Simulation summary

IrAsTe (P213) | r2SCAN | Poisson's ratio (Hill) 0.226 | polycrystalline P-wave velocity 5.134 km/s | polycrystalline transverse sound velocity 3.054 km/s | elastic-constant Debye temperature TD 371.4 K
cubic Li-Y-Ni-Sn compound LiYNiSn (#216) | PBEsol | Poisson's ratio (Hill) 0.221 | polycrystalline P-wave velocity 5.072 km/s | polycrystalline transverse sound velocity 3.037 km/s | elastic-constant Debye temperature TD 389.4 K | directional harmonic mean hole mass ⟨1/mh*⟩⁻¹ 0.320 m_0
LuIn3 (Pm-3m), on the lattice of NpIn3 | PBEsol | Poisson's ratio (Hill) 0.293 | polycrystalline P-wave velocity 3.183 km/s | polycrystalline transverse sound velocity 1.721 km/s | elastic-constant Debye temperature TD 199.3 K; vs expt.: unstrained LuIn3 (AuCu3 type, Pm-3m): Debye temperature 151 K (single crystal, Bloch-Grüneisen fit to resistivity)